{"compound": "glassy Hf0.67Al0.33O1.47N0.24", "method": "r²SCAN+rVV10", "remark": "a learned potential made the glass; this method failed its lab check; its conductivities tend to be low", "600 K thermal conductivity by the Allen-Feldman (AF) method [W/m-K]": 0.999}
{"compound": "Ga1 N3 Sc2", "space_group": "C2/c", "system": "cell parameters taken from Sc2InN3", "method": "DD-r²SCANH", "theoretical lowest direct bandgap [eV]": 2.602}
{"compound": "Co3 Ga9 Sc2", "space_group": "C2/c", "method": "r²SCAN", "shortest Co–Ga distance [Å]": 2.42, "shortest Sc–Ga distance [Å]": 2.87}
{"compound": "TaPt2", "space_group": "Cmcm", "system": "at 300 K", "method": "r²SCAN", "50% quantile of the κ_L-weighted phonon frequency distribution [cm^-1]": 51, "90% quantile of the κ_L-weighted phonon frequency distribution [cm^-1]": 115}
{"compound": "Fe2 Ga1 V1", "space_group": "P4/mmm", "method": "r²SCAN", "shortest Fe–Ga distance [Å]": 2.52, "shortest Fe–V distance [Å]": 2.52}
{"compound": "Ba2CuUO6", "space_group": "I4/mmm", "method": "r²SCAN+U", "main component V_zz of the EFG tensor at Ba [×10²¹ V/m²]": -0.173, "η_Q(Ba)": 0.00, "abs(C_Q) for Ba [MHz]": 0.986, "maximum barium nuclear quadrupole resonance (NQR) frequency [MHz]": 0.493, "main component V_zz of the EFG tensor at Cu [×10²¹ V/m²]": -16.8, "η_Q(Cu)": 0.00}
{"compound": "Cu1 S2 Y1", "space_group": "C2/m", "method": "HSE06", "Debye temperature from elastic constants [K]": 331.2, "hole effective mass (harmonic mean over directions) [mₑ]": 0.630}
{"compound": "BaAuZnGa2", "space_group": "I-4m2", "method": "r²SCAN", "shortest Au–Ga distance [Å]": 2.65, "shortest Zn–Ga distance [Å]": 2.65, "shortest Ba–Au distance [Å]": 3.50}
{"compound": "layered hexagonal MgMoN2", "method": "r²SCAN", "shortest Mo–N distance [Å]": 2.12, "shortest Mg–N distance [Å]": 2.15}
{"compound": "B1 Nb2 Sb1", "space_group": "P6_3/mmc", "method": "PBEsol", "heat of formation [eV atom⁻¹]": -0.51}
{"compound": "CaFe2O4-type SrIn2O4", "system": "In_i defect", "method": "r²SCAN with HSE06 band edges", "remark": "further charges may be stable", "charge-state transition level (+1/+3) referenced to the VBM [eV]": 2.68, "charge-state transition level (+1/+3) under the CBM [eV]": 0.78}
{"compound": "Ca3 Co1 O6 Rh1", "space_group": "P-1", "method": "r²SCAN+U", "rms displacement of Ca along the a axis at 298 K [Å]": 0.078, "square root of the b-axis mean-square displacement of Ca at 298 K [Å]": 0.080, "rms thermal displacement of Ca atoms parallel to c at 298 K [Å]": 0.080, "rms displacement of Co along the a axis at 298 K [Å]": 0.098, "square root of the b-axis mean-square displacement of Co at 298 K [Å]": 0.095, "rms thermal displacement of Co atoms parallel to c at 298 K [Å]": 0.097}
{"compound": "PNO", "space_group": "Cc", "system": "+3% biaxial strain in the (001) plane", "method": "vdW-DF-C09", "cell volume per atom [Å3/atom]": 12.2}
{"compound": "Hf2 P4 Sc1 Zr1", "space_group": "P2/m", "method": "r²SCAN", "barycentre of the filled part of the P 3p band referenced to the Fermi energy [eV]": -4.15}
{"compound": "Ge1 Ni1 O4 Zn1", "space_group": "P4_122", "system": "T = 600 K", "method": "r²SCAN+U", "median mean free path of heat carriers [nm]": 70, "median velocity of the phonons responsible for heat conduction [km s⁻¹]": 3.7, "median τ of heat-carrying phonons [ps]": 15}
{"compound": "Al4 O9 Sr3(010) surface", "space_group": "P-1", "system": "outermost layer Sr, subsurface O, from the bulk band edges", "method": "r²SCAN", "surface electron affinity χ [eV]": 0.40}
{"compound": "Ni2P5O15", "space_group": "P2/c", "method": "r²SCAN+U", "average self-force constant of Ni [N/m]": 183, "average self-force constant of P [N/m]": 903, "average self-force constant of O [N/m]": 375}
{"compound": "glassy Hf0.6Al0.4O0.72N0.72", "method": "r²SCAN+rVV10", "remark": "a learned potential made the glass; this method failed its lab check; its conductivities tend to be low", "κ_AF(300 K) [W/m-K]": 0.764, "thermal diffusivity κ/(ρc) at room temperature [mm²/s]": 0.313}
{"compound": "Cu5 Eu1", "space_group": "P6/mmm", "method": "r²SCAN", "worst-axis resistivity scaling figure of merit ρ_0 × λ [×10⁻¹⁶ Ω m²]": 18.3, "spin polarization of the current [%]": -19}
{"compound": "Mn1 O4 P1", "space_group": "P-1", "method": "r²SCAN+SOC", "m_orb(Mn) for M ∥ [1 0.68 −0.28] [μ_B]": -0.026}
{"compound": "AuCu3-type YIn3(111) surface", "space_group": "Pm-3m", "method": "r²SCAN", "E_surf [J m⁻²]": 0.68}
{"compound": "Fe2Mo2O7(SeO3)2·H2O", "space_group": "C2/c", "method": "HSE06", "theoretical smallest direct band-gap energy E_g,dir [eV]": 3.56}
{"compound": "Fe3 Si2 Ti1", "space_group": "P-3m1", "method": "PET-OMAD-S (machine-learned potential)", "S-wave velocity of the polycrystalline material [km s⁻¹]": 4.390, "Debye temperature from elastic constants [K]": 656.0}
{"compound": "Cs2 Se3", "space_group": "Cmc2_1", "method": "r²SCAN+SOC", "remark": "The undoped crystal's own electrons and holes change the coefficient by 10 μV/K or more up to 10¹⁹ per cm³ at 900 K, and the second set's often at heavier doping and lower temperature too. Those values, of which some even have their sign reversed, hang on the gap, and on giving electrons and holes the same relaxation time. r2SCAN usually makes a gap too narrow. HSE06 gives these bands a gap of 1.63 eV", "intrinsic carrier concentration at 600 K [per cm³]": 1.1e+16, "intrinsic carrier concentration at 900 K [per cm³]": 5.7e+17}